DFT results

Within r²SCAN, Cr5Ir6Ga (Immm) is found to have a largest local spin moment inside an integration sphere of 2.66 μB.
RbAuUTeSe2 (Cmcm) was studied in r2SCAN+rVV10, where its largest local spin moment inside an integration sphere equals 2.07 μB.
MnSbSe4 (C2/m) was studied in r2SCAN+rVV10, where its largest local spin moment inside an integration sphere equals 3.16 μB.
Li5IrO5 (C2/m) was studied in r²SCAN, where its largest local spin moment inside an integration sphere equals 0.85 μB.
Within r²SCAN, VFeRh2 (I4/mmm) is found to have a largest local spin moment inside an integration sphere of 3.19 μB.
Ni2IrPd (Pmmm) was studied in r²SCAN, where its largest local spin moment inside an integration sphere equals 0.75 μB.
Within r2SCAN+rVV10, Au2TcBr6 (C2/c) is found to have a largest local spin moment inside an integration sphere of 1.97 μB.
In the lab, LaFeO3 (Pnma) shows an ordered moment of 4.6 μB (for Fe). Within r2SCAN+U, rhombohedral LaFeO3 (R-3c) is found to have a largest local spin moment inside an integration sphere of 3.92 μB, a splitting between spin-up and spin-down bands averaged over the top 1 eV of filled states of 0.018 eV, an average spin splitting within 1 eV above the conduction band minimum of 0.010 eV and a total energy of the lowest non-AM ordering minus that of the lowest AM ordering of 74 meV per magnetic atom.
MgCo5Al4 (P4/mmm) was studied in r²SCAN, where its largest local spin moment inside an integration sphere equals 0.58 μB.
Within r2SCAN+U, Sr3Fe2RhO9 (P-3m1) is found to have a largest local spin moment inside an integration sphere of 3.79 μB.
La2CoPd (Amm2) was studied in r²SCAN, where its largest local spin moment inside an integration sphere equals 1.41 μB.
Within r2SCAN+U+rVV10, FePtCl6 (C2/c) is found to have a largest local spin moment inside an integration sphere of 3.61 μB.